{"formula": "MgGe5", "sg": "P-62m", "xc": "r2SCAN", "volume of the conventional unit cell (6 atoms) [Å³]": 112.2}
{"formula": "DyNbO4", "sg": "C2/c", "xc": "r2SCAN", "volume of the unit cell (24 atoms) [Å³]": 294.2}
{"formula": "orthorhombic Ag3ClI2", "sg": "Imm2", "xc": "HSE06", "cell volume [Å³]": 397.4, "number of formula units Z": 2}
{"formula": "monoclinic AuGaSeS", "sg": "C2", "xc": "r2SCAN", "unit-cell volume [Å³]": 403.9, "number of atoms in the cell": 16, "volume per atom [Å³]": 25.24}
{"formula": "monoclinic Y4Se3STe2", "sg": "C2", "xc": "r2SCAN", "unit cell volume [Å³]": 634.9, "number of formula units Z": 2, "volume per atom [Å³]": 31.74}
{"formula": "tetragonal K2Na3B3", "sg": "I4/mmm", "xc": "r2SCAN", "conventional cell volume [Å³]": 1074, "number of atoms in the cell": 32}
{"formula": "orthorhombic Pb3TiO5", "sg": "Pmmn", "xc": "r2SCAN", "volume of the conventional unit cell [Å³]": 301.5, "number of atoms in the cell": 18}
{"formula": "cadmium metagermanate ilmenite", "sg": "R-3", "xc": "MACE-MPA-0 (machine-learned potential)", "unit cell volume (hexagonal axes, 30 atoms) [Å³]": 354.5, "volume per atom [Å³]": 11.82}